Simulation summary

ScPd2Ga (Fm-3m) / DFT (r2SCAN) / average net Bader charge per Sc atom: 1.64 e / average net Bader charge per Pd atom: -0.92 e / average net Bader charge per Ga atom: 0.20 e